First-principles data

Task: estimate the r2SCAN+rVV10 result for As4Eu3Ge2 (No. 14).
Answer: total spin moment 20.91 μB per formula unit

Task: estimate the r2SCAN result for Li14Zn12N13 (lithium zinc nitride) (No. 146).
Answer: total spin moment 0.00 μB per formula unit

Q: What does r2SCAN give for MnTe2 (Pnnm)?
A: The total spin moment is 0.00 μB per formula unit.

Q: What does PBEsol give for BaMnFeP2 (barium manganese iron phosphide) (No. 119)?
A: The total spin moment is 1.02 μB per formula unit.

Q: What does vdW-DF3-opt2 give for NbSeTe (No. 12)?
A: The total spin moment is 0.00 μB per formula unit.

Task: estimate the r2SCAN result for BaZr2As (barium zirconium arsenide) (No. 63) (remark: the magnetic order is undecided).
Answer: total spin moment 0.45 μB per formula unit

Task: estimate the PBE result for Nb2SiTe4 (No. 14).
Answer: total spin moment 0.00 μB per formula unit

Q: What does r2SCAN give for KCr3F10 (potassium chromium fluoride) (No. 43) (remark: another spin order may be lower)?
A: The total spin moment is 3.01 μB per formula unit.

Task: estimate the PBEsol result for the La-Sm-Mg-Cu compound La13Sm3Mg4Cu4 (No. 160) (remark: 4f moments left out).
Answer: total spin moment 0.00 μB per formula unit

Q: What does r2SCAN give for MgHg2CdS4 (magnesium mercury cadmium sulfide) (No. 121)?
A: The total spin moment is 0.00 μB per formula unit.

Task: estimate the HSE06 result for rubidium hexafluorohafnate (Rb2HfF6) (No. 164).
Answer: total spin moment 0.00 μB per formula unit

Q: What does r2SCAN+rVV10 give for AsPPdSr (No. 38)?
A: The total spin moment is 0.00 μB per formula unit.